With DFT (PBEsol), we obtain for GeSi2 [I41/amd] (+2% uniaxial strain along [100]) a lowest zone-centre optic mode frequency (negative when imaginary) of 96.42 cm⁻¹, a κl,avg (300 K) of 54.46 W/mK, a κL perpendicular to c at 300 K of 62.15 W/mK and an isotropic average of the lattice thermal conductivity tensor at 300 K in the absence of isotopic disorder of 62.42 W/mK.

With DFT (r2SCAN), we obtain for YSc2InN4 [P4/mmm] (-1% biaxial strain in the (001) plane) (remark: doubtful) a lowest zone-centre optic mode frequency (negative when imaginary) of -67.82 cm⁻¹.

Calculations on Na2LiTlI4 [Cmmm] (+1% biaxial strain in the (010) plane) with DFT (PBEsol) yield a lowest zone-centre optic mode frequency (negative when imaginary) of 31.41 cm⁻¹, a mean high-frequency relative permittivity of 4.380 and a polarization-averaged long-wavelength refractive index of 2.093.

With hybrid DFT (HSE06), we obtain for Ta2W2Al [I4/mmm] a lowest zone-centre optic mode frequency (negative when imaginary) of 99.50 cm⁻¹.

With DFT (r2SCAN), we obtain for Zr2TaSiC4 [P3m1] (+1.5% isotropic strain within the (11-20) plane) a lowest zone-centre optic mode frequency (negative when imaginary) of 56.33 cm⁻¹.

With PET-OMat-S (machine-learned potential), we obtain for Gd2MnFe2 [Immm] (P = 2.5 GPa) (remark: doubtful: it relaxed to a cell whose proportions differ from the given one's by over 8%) a lowest zone-centre optic mode frequency (negative when imaginary) of 87.80 cm⁻¹.

Calculations on Sc4Cu3 [R-3m] with DFT (PBEsol) yield a lowest zone-centre optic mode frequency (negative when imaginary) of 95.66 cm⁻¹, a phonon resistivity ρph perpendicular to c at T = 300 K of 50.97 micro-ohm cm, a phonon-limited electrical resistivity ρc at 300 K of 59.25 micro-ohm cm, an e-ph coupling constant of 0.537 and an electronic mean free path ℓ at 300 K of 2.674 nm.

Calculations on BaSrPF [P4/nmm] with DFT (r2SCAN) yield a lowest zone-centre optic mode frequency (negative when imaginary) of 31.23 cm⁻¹, a mean high-frequency relative permittivity of 5.410 and a polarization-averaged long-wavelength refractive index of 2.326.

With DFT (r2SCAN), we obtain for Mg3BN3 [P4/mmm] (P = 8 GPa) a lowest zone-centre optic mode frequency (negative when imaginary) of 150.4 cm⁻¹, a κl,avg (300 K) of 27.28 W/mK, a κL perpendicular to c at 300 K of 31.88 W/mK, a κL,c(300 K) of 18.09 W/mK and an isotropic average of the lattice thermal conductivity tensor at 300 K in the absence of isotopic disorder of 28.53 W/mK.

With SevenNet-0 (machine-learned potential), we obtain for ordered BaPdSi0.5Ge2.5 [Amm2] a lowest zone-centre optic mode frequency (negative when imaginary) of 42.43 cm⁻¹.

With DFT (PBEsol), we obtain for ordered Sr3Si0.5Ge0.5O [Imm2] (P = 2 GPa) a lowest zone-centre optic mode frequency (negative when imaginary) of 13.35 cm⁻¹.

Calculations on Ag2SnSe2Te [Cmc21] with DFT (r2SCAN) yield a lowest zone-centre optic mode frequency (negative when imaginary) of 20.94 cm⁻¹.

Calculations on ordered Hg0.8Mg0.2Se0.2Te0.8 [R3m] with DFT (r2SCAN) yield a lowest zone-centre optic mode frequency (negative when imaginary) of 15.34 cm⁻¹.

With hybrid DFT (HSE06), we obtain for Y4HfRu [P4/mmm] a lowest zone-centre optic mode frequency (negative when imaginary) of 31.04 cm⁻¹.

With DFT (r2SCAN), we obtain for Lu2AsBi [R-3m] (+2.4% biaxial strain in the (0001) plane) (remark: doubtful) a lowest zone-centre optic mode frequency (negative when imaginary) of 80.75 cm⁻¹.

With PET-OMat-S (machine-learned potential), we obtain for Cs4Na2Li2TeSe3 [Fmm2] (at 1.5 GPa) a lowest zone-centre optic mode frequency (negative when imaginary) of 45.91 cm⁻¹.

Calculations on Hf2PdSi2 [Immm] with PET-OMat-S (machine-learned potential) yield a lowest zone-centre optic mode frequency (negative when imaginary) of 90.52 cm⁻¹.

Calculations on Sr2Si3Al5 [P-4m2] with PET-MAD-S 1.6 (machine-learned potential) yield a lowest zone-centre optic mode frequency (negative when imaginary) of 73.44 cm⁻¹.

Calculations on tetragonal AgInSe2 (-3% [110] uniaxial strain) with PET-OMAD-S (machine-learned potential) yield a lowest zone-centre optic mode frequency (negative when imaginary) of 20.07 cm⁻¹.

With PET-OMat-S (machine-learned potential), we obtain for stannite Ag2ZnSiS4 a lowest zone-centre optic mode frequency (negative when imaginary) of 48.24 cm⁻¹, a κl,avg (300 K) of 1.075 W/mK, a κL perpendicular to c at 300 K of 1.185 W/mK, a κL,c(300 K) of 0.854 W/mK and an isotropic average of the lattice thermal conductivity tensor at 300 K in the absence of isotopic disorder of 1.082 W/mK.

With MACE-MPA-0 (machine-learned potential), we obtain for ordered In0.8Al0.2As0.6Sb0.4 [R3m] (-0.75% isotropic strain within the (0001) plane) a lowest zone-centre optic mode frequency (negative when imaginary) of 26.67 cm⁻¹.

Calculations on In2AlGaN3As [Cm] with DFT (r2SCAN) yield a lowest zone-centre optic mode frequency (negative when imaginary) of 58.33 cm⁻¹.

Calculations on Y2PdZnAl4 [Amm2] with DFT (PBEsol) yield a lowest zone-centre optic mode frequency (negative when imaginary) of 102.8 cm⁻¹, an e-ph coupling constant of 0.293 and an electronic mean free path ℓ at 300 K of 7.119 nm.

With DFT (PBEsol), we obtain for YCd2SbO6 [R3] a lowest zone-centre optic mode frequency (negative when imaginary) of 86.54 cm⁻¹, a mean high-frequency relative permittivity of 4.667, a polarization-averaged long-wavelength refractive index of 2.160 and a birefringence (ne − no) of -0.057.